First-principles data

formula	symmetry	theory	spin-Hall conductivity (SHC) at the r²SCAN level [ħ/e S/cm]	unconventional spin Hall conductivity (r²SCAN, spin polarisation along the spin flow) [ħ/e S/cm]
S4 V5	I4/m	r2SCAN, intrinsic part, bands filled at 300 K	-127	123
Pt5 Sb1 Se3	Pc	r2SCAN, intrinsic part, bands filled at 300 K	254	345